Formula	Symmetry	Theory	Average distance between Mg and its 4 nearest neighbours [angstrom]
Cd2Mg3ZnS6	Cm	HSE06 hybrid DFT	2.456
ordered Mg0.75Zn0.25GeAs2	P1	HSE06 hybrid DFT	2.610